Calculated properties

Co7Ge8NbTe8 (P1); r²SCAN; unit-cell volume (24 atoms): 443.8 Å³; volume per atom: 18.49 Å³
Cd2 Mg1 S3 (Imm2, #44); PBEsol; unit cell volume: 287.9 Å³; number of formula units Z: 2; volume per atom: 23.99 Å³
Ge2Sb2Te5 (Cm); PBE; volume of the conventional unit cell: 579.0 Å³; number of formula units Z: 2
Cd1 Fe2 S4 (Pban, #50); r²SCAN; volume of the unit cell (Z = 2): 346.8 Å³; volume per atom: 24.77 Å³
Ir3 La1 Si2 (P6/mmm, #191); PBE; unit cell volume: 102.8 Å³; number of formula units Z: 1
Bi1 O2 Rb1 (R3̄m, #166); r2SCAN+SOC; cell volume (hexagonal axes, Z = 3): 223.5 Å³
Cu1 Ge2 Li2 Ni3 (P4̄m2, #115); r²SCAN; unit cell volume (Z = 1): 91.04 Å³
M-type hexaferrite strontium ferrite; RPBE; volume of the conventional unit cell: 715.5 Å³; number of formula units Z: 2
Ge1 O6 Pd2 (C2/m, #12); r2SCAN+D3(BJ); unit cell volume (Z = 2): 202.6 Å³
Bi3 K1 Mg4 (P4/mmm, #123); r2SCAN+D3(BJ); cell volume V: 250.0 Å³; number of formula units Z: 1
Ag1 C1 N1 O1 (P2₁/m, #11); HSE06+D3; volume of the conventional unit cell: 127.8 Å³; number of atoms in the cell: 8; volume per atom: 15.97 Å³
Ba2 Sr2 Zn1 (I4/mmm, #139); PBEsol; volume of the unit cell: 447.7 Å³; number of atoms in the cell: 10
lanthanum orthotantalate (Pbca, #61); PBEsol; volume of the unit cell (Z = 8): 655.9 Å³
Mo3 Re2 Tc3 (R32, #155); r²SCAN; unit-cell volume (hexagonal axes, 24 atoms): 361.0 Å³; volume per atom: 15.04 Å³
Ba1 Na2 Sn1 (P6₃/mmc, #194); r2SCAN+rVV10; unit cell volume: 297.7 Å³; number of formula units Z: 2
Ge7 Si1 (Cm, #8); GFN1-xTB (tight binding); cell volume: 384.3 Å³; number of formula units Z: 2
VN (P-62m); GFN1-xTB (tight binding); volume of the conventional unit cell (Z = 3): 50.35 Å³
Mg2SiGeSe6 (R3); HSE06; volume of the unit cell (hexagonal axes): 650.8 Å³; number of atoms in the cell: 30
CoCl₂·2H₂O (I4̄m2, #119); r²SCAN; unit cell volume (Z = 2): 208.3 Å³; volume per atom: 11.57 Å³
Ga4 Mn1 P5 (I4̄, #82); r²SCAN; volume of the unit cell: 407.2 Å³; number of formula units Z: 2
Berthollet's salt (P4̄3m, #215); r²SCAN; volume of the unit cell (20 atoms): 430.4 Å³
O9 S1 Te1 W1 (P3m1, #156); PBE; unit-cell volume: 146.3 Å³; number of atoms in the cell: 12
La5 Ni1 Te2 (Pbam, #55); PET-OMat-S (machine-learned potential); cell volume: 493.2 Å³; number of atoms in the cell: 16
Na7 O6 P1 (Cc, #9); PBEsol; unit cell volume: 784.0 Å³; number of formula units Z: 4
Au3 Ga1 (Pnma, #62); PBEsol; cell volume V: 280.2 Å³; number of atoms in the cell: 16
Al2 As1 Sb1 (R3m, #160); PET-OMAD-S (machine-learned potential); volume of the unit cell (hexagonal axes): 311.3 Å³; number of formula units Z: 3
Li1 Na5 O2 S1 (P4/mmm, #123); r2SCANh; unit-cell volume: 163.6 Å³; number of atoms in the cell: 9
Hf1 S1 Se1 (P3m1, #156); optB86b-vdW; volume of the unit cell: 70.47 Å³; number of formula units Z: 1
CrMnP2 (P-3m1); PBE; volume of the unit cell: 49.62 Å³; number of formula units Z: 1
pyrite-type palladium dinitride (Pa3̄, #205); r²SCAN; unit cell volume: 127.3 Å³; number of formula units Z: 4
Mg2 P2 Sr1 (I4/mmm, #139); SCAN; unit cell volume (Z = 2): 224.7 Å³
Al1 Ga1 Sc2 Se6 (R3, #146); PET-OMAD-S (machine-learned potential); cell volume (hexagonal axes): 667.5 Å³; number of formula units Z: 3